| Compound | Space group | Functional | Result |
|---|---|---|---|
| MgRuGa | Pmmm | r2SCAN-L | unit-cell volume (Z = 1) 54.57 Å³ |
| Sn2S3Se | Cm | PBE+D3(BJ) | volume of the unit cell (12 atoms) 280.5 Å³ |
| AuSbSn | F-43m | r2SCAN | unit cell volume 312.8 Å³; number of formula units Z 4; volume per atom 26.06 Å³ |
| SrGe | P21/m | PBEsol | cell volume V 111.6 Å³; number of atoms in the cell 4 |
| InAs | P6$_3$/mmc | PET-OMAD-S (machine-learned potential) | conventional cell volume 92.17 Å³; number of formula units Z 2 |
| AgPd$_4$ | R-3m | HISS | cell volume V (hexagonal axes, Z = 3) 230.6 Å³; volume per atom 15.37 Å³ |
| PdCa$_4$Ge$_3$ | Pmm2 | r2SCAN | cell volume V 198.6 Å³; number of formula units Z 1 |
| Ta3Be2GaC | P3m1 | r2SCAN | cell volume 95.97 Å³; number of formula units Z 1 |
| Cd$_2$Hf$_2$N | P-3m1 | r2SCAN | volume of the conventional unit cell (Z = 1) 87.95 Å³ |
| PtCuAl2 | P3m1 | SevenNet-0 (machine-learned potential) | conventional cell volume 60.26 Å³; number of formula units Z 1; volume per atom 15.06 Å³ |
| scheelite-type UGeO$_4$ | - | MACE-MPA-0 (machine-learned potential) | unit-cell volume (24 atoms) 293.8 Å³; volume per atom 12.24 Å³ |
| YAg2Si2 | I4/mmm | BEEF-vdW | unit cell volume 188.0 Å³; number of formula units Z 2 |